Simulation summary

formula & symmetry & system & functional & remark & result \\
\hline
CaAuF5 & P-1 & - & DFT-PBEsol & - & lowest zone-center optical phonon frequency (negative if imaginary) 65.95 1/cm; average electronic part of the relative permittivity 2.320; mean long-wavelength refractive index 1.523 \\
Au$_{3}$CuScSn & R3m & - & LDA (VWN) & - & density of states N(E) averaged over approximately E$_{F}$ ± 0.4 eV 0.592 states/eV per atom \\
Al$_{2}$InP$_{3}$ & Cc & Mg$_\text{In}$ & DD-RSH-CAM & - & (0/−1) level relative to the valence band maximum 0.07 eV; (0/−1) level's depth below the conduction band minimum 2.40 eV \\
CaZn$_{2}$ & Imma & - & DFT-r2SCAN & - & vibrational free energy at 50 K 24 meV atom⁻¹; vibrational free energy at 100 K 19 meV atom⁻¹; vibrational free energy at 200 K -4 meV atom⁻¹; vibrational free energy at 298 K -38 meV atom⁻¹; vibrational free energy at 600 K -188 meV atom⁻¹; vibrational free energy at 1000 K -446 meV atom⁻¹ \\
monoclinic zirconium oxide & P2$_{1}$/c & C$_\text{O}$-Sc$_\text{Zr}$ complex & DFT-r2SCAN & C_O–Sc_Zr(+3) has rearranged away from the named sites & (+5/+3) level relative to the valence band maximum 1.70 eV; (+3/+1) level relative to the valence band maximum 2.33 eV \\
Te & R-3 & electrons & r²SCAN + spin-orbit coupling & The undoped crystal's own electrons and holes change the coefficient by 10 μV/K or more up to 10¹⁸ per cm³ at 600 K and up to 10²⁰ at 900 K, and the second set's often at heavier doping and lower temperature too. Those values, of which some even have their sign reversed, hang on the gap, and on giving electrons and holes the same relaxation time. r2SCAN usually makes a gap too narrow. HSE06 gives these bands a gap of 0.77 eV & absolute Seebeck coefficient S(T = 600 K) at doping level N = 1e+18 cm⁻³ -320 μV/K; absolute Seebeck coefficient S(T = 600 K) at doping level N = 1e+19 cm⁻³ -456 μV/K; absolute Seebeck coefficient S(T = 600 K) at doping level N = 1e+20 cm⁻³ -276 μV/K; absolute Seebeck coefficient S(T = 600 K) at doping level N = 1e+21 cm⁻³ -123 μV/K \\
wurtzite AlN & P63mc & Zn on Al's site next to Zr on Al's site & PBE0 & - & (+1/0) level relative to the valence band maximum 0.78 eV; (0/−1) level relative to the valence band maximum 5.42 eV \\
MgGaAlTe2Se2 & C2 & at 300 K & r²SCAN+rVV10 & - & 50% thermal conductivity accumulation frequency at 100 nm grain size 45 1/cm; 90% thermal conductivity accumulation frequency at 100 nm grain size 92 1/cm \\
Al$_{4}$Li$_{9}$ & C2/m & - & DFT-r2SCAN & metallic, and in good metals electrons carry most of the heat & B/G ratio 1.11; longitudinal sound velocity 7.26 km s⁻¹; transverse speed of sound 4.64 km s⁻¹; mean sound speed 5.10 km s⁻¹; Debye temperature 593 K; κ$_{ph}$,min 1.4 W/m·K \\
Al$_{2}$Bi$_{3}$Ga$_{3}$P$_{2}$ & R3m & - & DFT (LDA) & - & density of states N(E) averaged over approximately E$_{F}$ ± 0.2 eV 0.110 states/eV per atom \\
Ba3Au & Cmcm & (110) surface, 12.6 Å film & r²SCAN+rVV10 & - & E$_{vac}$ − E$_{F}$ 2.45 eV \\
Fe0.75Sn0.25Pt3 & Pm-3m & random alloy & DFT-r2SCAN & - & site-averaged size of the atomic-sphere spin moment on iron 3.63 μB; site-averaged size of the atomic-sphere spin moment on platinum 0.10 μB \\